With r2SCANh, we obtain for Al2PAs (space group P3m1, no. 156) a unit cell volume of 86.12 Å³ and a number of formula units Z of 1. Calculations on PtHf2Se4S2 (space group Cm, no. 8) with HSE06+D3 yield a unit cell volume (18 atoms) of 421.9 Å³. Calculations on Pt5Y3Se (space group I4/mmm, no. 139) with r2SCAN yield a unit cell volume (Z = 4) of 710.6 Å³. Calculations on C5H10N2S2 (space group C2/c) with r2SCAN+D3(BJ) yield a unit cell volume of 671.4 Å³ and a number of atoms in the cell of 76. Calculations on AlY2Sc2N5 (space group I4mm, no. 107) with PBE yield a unit cell volume (20 atoms) of 250.3 Å³ and a volume per atom of 12.51 Å³. With r2SCAN, we obtain for TiHfN2 (space group P-6m2, no. 187) a unit cell volume (4 atoms) of 42.27 Å³ and a volume per atom of 10.57 Å³. Calculations on Hf2Te3S3 (space group Pm) with r2SCAN+rVV10 yield a unit cell volume of 202.1 Å³ and a number of formula units Z of 1. Calculations on HgZn3S4 (space group Pm) with r2SCAN yield a unit cell volume (8 atoms) of 168.3 Å³. Calculations on Ni20FeMn2Be6 (space group Fm-3m, no. 225) with PBE yield a unit cell volume (116 atoms) of 1208 Å³. With PET-OMat-S (machine-learned potential), we obtain for Ag3TiHf (space group P4mm, no. 99) a unit cell volume of 181.8 Å³ and a number of atoms in the cell of 10. With r2SCAN, we obtain for MgSeO3·3H2O (space group P2_13, no. 198) a unit cell volume (56 atoms) of 538.7 Å³ and a volume per atom of 9.620 Å³. Calculations on BiMg3PAs2 (space group P-6m2, no. 187) with PBE yield a unit cell volume (Z = 1) of 211.1 Å³. Calculations on KNi6Sn6 (space group R-3m) with r2SCAN+rVV10 yield a unit cell volume (hexagonal axes, Z = 3) of 778.8 Å³. With LDA, we obtain for PbHgF6 (space group P4/mmm, no. 123) a unit cell volume of 157.6 Å³, a number of formula units Z of 1 and a volume per atom of 19.70 Å³. With r2SCAN+rVV10, we obtain for C8H8INO4S (space group P-1, no. 2) a unit cell volume of 509.7 Å³, a number of atoms in the cell of 46 and a volume per atom of 11.08 Å³. With r2SCAN, we obtain for zirconium(IV) molybdate (space group P-3m1, no. 164) a unit cell volume of 184.1 Å³ and a number of atoms in the cell of 11. Calculations on AlPO3 (space group R-3) with r2SCAN+rVV10 yield a unit cell volume (hexagonal axes) of 344.1 Å³ and a number of formula units Z of 6. Calculations on Cu26Sr3O16 (space group R32, no. 155) with r2SCAN+U yield a unit cell volume (hexagonal axes, Z = 3) of 1933 Å³ and a volume per atom of 14.32 Å³. With PET-OMat-S (machine-learned potential), we obtain for Mg4STe3 (space group Amm2, no. 38) a unit cell volume of 500.9 Å³ and a number of formula units Z of 2. Calculations on Ga2Li2Se3Te (space group C2, no. 5) with PBEsol yield a unit cell volume of 391.1 Å³ and a number of formula units Z of 2. With r2SCAN+rVV10, we obtain for NiCs2Te2 (space group Cmmm, no. 65) a unit cell volume of 351.6 Å³ and a number of formula units Z of 2. Calculations on Al2GaIn4P7 (space group R3m, no. 160) with SevenNet-0+D3(BJ) (machine-learned potential) yield a unit cell volume (hexagonal axes) of 970.2 Å³ and a number of atoms in the cell of 42. With PET-OMat-S+D3(BJ) (machine-learned potential), we obtain for Hf3S5Te (space group P31m) a unit cell volume of 209.2 Å³ and a number of atoms in the cell of 9. With r2SCAN, we obtain for CrTi2C3 (space group Immm, no. 71) a unit cell volume of 115.9 Å³, a number of atoms in the cell of 12 and a volume per atom of 9.660 Å³. With r2SCAN, we obtain for Li2VNbO6 (space group R3) a unit cell volume (hexagonal axes) of 300.2 Å³, a number of formula units Z of 3 and a volume per atom of 10.01 Å³. With r2SCAN, we obtain for HfMgLi2O4 (space group I-4m2, no. 119) a unit cell volume of 156.6 Å³ and a number of atoms in the cell of 16. Calculations on gadolinium disilicate (space group C2/m, no. 12) with rigid-ion Morse (force field) yield a unit cell volume of 299.1 Å³, a number of formula units Z of 2 and a volume per atom of 13.59 Å³. With PET-MAD-S 1.6 (machine-learned potential), we obtain for cadmium(II) telluride a unit cell volume (8 atoms) of 281.6 Å³. With PET-OMat-S+D3(BJ) (machine-learned potential), we obtain for GaIn2Se2S (space group Cm, no. 8) a unit cell volume of 643.7 Å³ and a number of atoms in the cell of 24. Calculations on Ag3Na3Sb2 (space group R-3m, no. 166) with PET-OMat-S+D3(BJ) (machine-learned potential) yield a unit cell volume (hexagonal axes, Z = 3) of 585.6 Å³ and a volume per atom of 24.40 Å³. Calculations on ZnMg15 (space group P-6m2, no. 187) with r2SCAN yield a unit cell volume of 350.2 Å³ and a number of formula units Z of 1. Calculations on ScZn15Ge16P32 (space group I-4) with r2SCAN yield a unit cell volume (Z = 2) of 2575 Å³ and a volume per atom of 20.12 Å³.